Computed values

Formula  Space group  Method  DOS within ~0.2 eV of EF [states/eV per atom]
WNi4Ag3  I4/mmm  r2SCAN+rVV10  0.567